We ran r²SCAN on Co8TiZr3 (R3m) and found that its magnetisation is 0.58 T and its spin polarisation at Fermi level is 12 %.
We ran r²SCAN on La2BaS4 (I-42d) and found that its refractive indices for light polarised (across c) is 2.573 and its refractive indices for light polarised (along c) is 2.546.
When a S-site vacancy (V_S) in Cd4MgS5 (I-4) (multiplicity 2, Wyckoff letter c, fractional position 0, 0.5, 0.25) is calculated with r²SCAN+rVV10 with HSE06 band edges, the emission width at 300 K (hole capture at charge +1) is 0.57 eV.
We ran BEEF-vdW on Y3Si2 (P4/mbm) and found that its formation energy is -0.72 eV/atom.
When Ga7Pt2Sc (Fmmm) is calculated with r²SCAN, the density of states within about 0.4 eV of the Fermi level is 0.255 states/eV per atom.
When Nd2PrCs3Te6 (C2/m) is calculated with r²SCAN+rVV10 shifted to the HSE06 gap, the refractive index at 589 nm (perpendicular to the ab plane) is 2.64, the refractive index at 589 nm (along a) is 2.90 and the refractive index at 589 nm (along b) is 2.90.
When C4H12Br4CuN2 (C2/c) is calculated with r²SCAN+rVV10, the bulk modulus is 17 GPa.
When amorphous La0.39Hf0.33Zr0.28O0.847N0.639 is calculated with r²SCAN+rVV10 (remark: a learned potential made the glass), the density is 7.08 g/cm³.
We ran r²SCAN+rVV10 on Ag2HgAuCl6 (P1) and found that its distance to the next valence band of its spin is 0.31 eV.
When Sn3HgSbAs (P21/m) is calculated with r²SCAN with the coupling to phonons, the Sommerfeld coefficient γ in r2SCAN is 11.74 mJ/(mol K²).
When GaZnTaGe (I-4m2) is calculated with rMS-RPBEl, the calculated band gap is 0.00 eV.
When the (100) surface of Pt2Ni5 (C2/m) (11.9 Å film) is calculated with PBEsol+DMFT, the largest lasting moment of a d shell in the paramagnet is 0.727 μB, the largest instantaneous moment of a d shell is 1.064 μB and the mass enhancement of the quasiparticles is 2.404.
When a Mg-site vacancy (V_Mg) in GaMgF5 (C2221) (growth conditions giving the lowest defect formation energy) is calculated with r²SCAN with HSE06 band edges, the formation energy with Fermi level in mid gap is 1.18 eV.
We ran r²SCAN on AgAuNi2 (Fm-3m) and found that its formation energy is 0.23 eV/atom.
We ran r²SCAN+U on UGdRa2O6 (Fm-3m) and found that its mean Bader charge (Ra) is 1.62 e, its mean Bader charge (Gd) is 2.12 e, its mean Bader charge (U) is 2.76 e and its mean Bader charge (O) is -1.35 e.
We ran r²SCAN on calcium peroxide (Pna21) and found that its bulk over shear modulus is 1.99, its longitudinal sound speed is 7.24 km/s, its transverse sound speed is 3.97 km/s, its mean sound speed is 4.43 km/s, its Debye temperature is 570 K and its minimum lattice thermal conductivity is 1.6 W/(m K).
When a S-site vacancy (V_S) in CdHgS2 (Pna21) (Wyckoff position 4a at (0.08, 0.62, 0.63), chemical potentials most favourable to the defect) is calculated with r²SCAN+rVV10 with HSE06 band edges (remark: further charges may be stable), the formation energy with Fermi level in mid gap is 1.21 eV.
When VZr3Se6 (R-3) is calculated with r²SCAN, the states at the Fermi level per eV per atom of its element (Zr 4d) is 0.93, the states at the Fermi level per eV per atom of its element (V 3d) is 0.42 and the states at the Fermi level per eV per atom of its element (Se 4p) is 0.092.
We ran r²SCAN on Ni2YSi2 (I4/mmm) and found that its shear modulus is 77 GPa and its Young's modulus is 196 GPa.
When Ce3GaS6 (Cmc21) is calculated with r²SCAN, the field gradient Vzz (Ga) is -1.72 ×10²¹ V/m², the field gradient's asymmetry (Ga) is 0.69, the quadrupole coupling size (Ga) is 7.12 MHz and the highest NQR line (Ga) is 3.83 MHz.
When SnRhPtO6 (P42nm) is calculated with r²SCAN, the formation energy is -1.10 eV/atom.
We ran HSE06+SOC on mixed-valence perovskite AuCsI3 and found that its undoped Seebeck coefficient with scattering by density of states (600 K) is -46 μV/K and its undoped Seebeck coefficient with scattering by density of states (900 K) is -81 μV/K.
We ran r²SCAN on the (11-20) surface plane of HgCd4S4Se (R3m) (4.2 Å thick film) and found that its surface ionization energy is 6.04 eV.
We ran r²SCAN on AlIr5Mg2B2 (P4/mbm) and found that its states at Fermi level with spin-orbit coupling is 0.26 per eV per atom and its cohesive energy with spin-orbit coupling is 5.78 eV/atom.